Calculated properties

Crystal & Symmetry & System & Functional & Remark & Valence band maximum below the vacuum level [eV] \\
\hline
Na$_2$TmWO$_4$(PO$_4$) & Ibca & (001) slab, terminated by 2 O, with W beneath, from the bulk band edges & HSE & 4f levels left out & 8.76 \\
Pb2Sn2S3Te & P-1 & (100) surface, 13.8 Å film & HISS & doubtful: the cells may differ in a second way, such as a distortion that only some of them made, so their differences needn't come from the stated change & 5.47 \\
pyrochlore AlF$_3$ & - & (100) slab & r²SCAN & - & 10.19 \\
Cu$_2$SiO$_3$ & Cmc2$_1$ & (110) slab, 4.7 Å film & r²SCAN & - & 6.00 \\
Tl$_2$CoF$_4$ & I4/mmm & (001) slab & r²SCAN & - & 4.11 \\
Zn$_5$Se$_4$S & R3m & (01-120) slab, Zn$_5$Se$_4$S-terminated, with Zn$_5$Se$_4$S beneath, from the bulk band edges & HSE & - & 6.28 \\
Sn5SSe4 & I4/mmm & (100) surface, 4.2 Å film & HSE & - & 5.19 \\
wolframite InNbO$_4$ & - & (010) slab, 11.6 Å film & r2SCAN+SOC & - & 7.30 \\